(113)-oriented In2Tm13 surface in P-1, triclinic
functional: r2SCAN
remark: perhaps lowered by a distortion
surface energy per unit area: 1.04 J/m2